Calculated properties

compound, symmetry, method, "unit cell volume (hexagonal axes, 18 atoms) [Å³]"
Hf₂PtNiSi₂, #160, r2SCAN, 311.4